First-principles data

zinc-blende GaAs (F-43m), Ti on Ga's site
functional: r2SCAN, against HSE06's band edges
donor level below the CBM: 0.80 eV
acceptor energy level E_A measured from the top of the valence band: 1.17 eV
energy separation between the deepest defect level and the nearest band edge: 0.55 eV

gurimite (V2Ba3O8), H interstitial defect
functional: r2SCAN, against HSE06's band edges
donor level below the CBM: 1.29 eV
acceptor energy level E_A measured from the top of the valence band: 4.49 eV
energy separation between the deepest defect level and the nearest band edge: 1.29 eV
formation energy of H_i⁺ at the VBM relative to H2 gas: -2.28 eV

Cu2HgSiTe3S (Cm), interstitial F
functional: r2SCAN+rVV10, against HSE06's band edges
donor level below the CBM: 0.56 eV
acceptor energy level E_A measured from the top of the valence band: 0.23 eV
energy separation between the deepest defect level and the nearest band edge: 0.23 eV